CaTi2O5 (Pbam), Li on Ca's site, in the growth that favours it most
functional: r²SCAN with HSE06 band edges
remark: further charges may be stable
formation energy with Fermi level in mid gap: 1.14 eV

Ga3AlN3As (Pm)
functional: DFT (LDA)
remark: doubtful: it includes the strain energy of another functional's geometry
energy of formation: -0.61 eV/atom

In1 Pd6 Pt5 (Cmmm)
functional: DFT-r2SCAN
interband ε2 (3 eV): 11
interband ε2 (5 eV): 4.6

Mn1 Na3 O8 Rh3 (R3̄m)
functional: r²SCAN+U
electron density of states mass: 2.6 m_e
effective density of conduction states at 300 K: 1.1e+20 per cm³
distance to the next conduction band of its spin: 0.09 eV
hole mass: 4.3 m_e
hole density of states mass: 6.6 m_e
effective density of valence states at 300 K: 4.3e+20 per cm³